Within r2SCAN, orthorhombic Hf2Pb4Sb2O13 (No. 44) is found to have a unit cell volume (Z = 2) of 605.6 Å³ and a volume per atom of 14.42 Å³.